DFT results

r2SCAN+rVV10 predicts that ZrHf2SSe5 (P3m1) (at 1.5 GPa) has a change in volume of -4.110 %.
r2SCAN+rVV10 with HSE06 band edges predicts that SiC(110) (F-43m)/tetragonal BaSe3(100), fit 2 has a valence offset (film less substrate) of -0.678 eV and a conduction offset (film less substrate) of -0.311 eV.
DFT-PBEsol predicts that monoclinic ordered Cs1.5Rb0.5LiP (#6) has an energy of formation of -0.37 eV/atom.
DFT (r2SCAN) predicts that monoclinic CeMgS3 (#11) has an electrons per atom (filled shells, Ce 5d) of 2.1, an electrons per atom (filled shells, Ce 4f) of 1.0, a band centre from the valence band top (filled shells, Ce 4f) of -1.64 eV, an electrons per atom (filled shells, S 3p) of 4.8 and a band centre from the valence band top (filled shells, S 3p) of -2.62 eV.
hybrid DFT (HSE06) predicts that triclinic Ag2CdSiSTe3 (#1) has a calculated band gap of 1.01 eV.
rVV10 predicts that monoclinic SbGaTe3 (#11) (remark: without LO-TO splitting) has a top optical phonon of 210 cm-1.
DFT (r2SCAN) gives monoclinic K2IrCl4F2 (#12) an energy above hull of 12 meV/atom, a cohesive energy of 3.50 eV/atom, a density of 3.56 g/cm³, a formation energy with spin-orbit coupling of -1.764 eV/atom and a cohesive energy with spin-orbit coupling of 3.42 eV/atom.
DFT (LDA) gives tetragonal Ti3MoRu3Co (#99) (remark: doubtful) an energy of formation of -0.46 eV/atom.
DFT (r2SCAN) gives K2(O2)F2 (P21/c) an energy above hull of 53 meV/atom, a cohesive energy of 3.43 eV/atom and a density of 2.14 g/cm³.
DFT (r2SCAN) gives CrThS3 (Pnma) an isochoric specific heat at 298 K of 0.300 J/(g K).
r2SCAN+rVV10 gives monoclinic Sn5TeSe5 (#12) an energy of formation of -0.35 eV/atom.
r2SCAN+rVV10 gives orthorhombic Ba2In5P5 (#62) a mean Bader charge (Ba) of 1.39 e, a mean Bader charge (In) of 0.68 e and a mean Bader charge (P) of -1.23 e.
r2SCAN+rVV10 predicts that cubic LaAlO3(110) on a rhombohedral RbSmO2(10-14) substrate has a work of separation of 0.92 J/m², a shortest distance across of 2.34 Å and an interface dipole of 2.03 eV.
DFT (r2SCAN) predicts that rhombohedral BiMgIn2O6 (#146) has an electron density of states mass of 0.53 m_e, an effective density of conduction states at 300 K of 9.7e+18 per cm³, a distance to the next conduction band of its spin of 2.89 eV, a hole mass of 10 m_e, a hole density of states mass of 22 m_e and an effective density of valence states at 300 K of 2.7e+21 per cm³.
r2SCAN + spin-orbit coupling gives monoclinic Rb3ScCr2Se6 (#12) a magnetic anisotropy constant of 0.014 MJ/m³, a magnetic anisotropy energy of 0.013 meV per magnetic atom and a spin magnetisation of 0.23 T.
r2SCAN+rVV10 with HSE06 band edges gives P6/mmm MgB2(0001) on C2/c ZrMo2O8(001), fit 2 (remark: this method failed a lab check: a barrier's change between two metals on one substrate) an electron barrier of 0.289 eV and a hole barrier of 4.04 eV.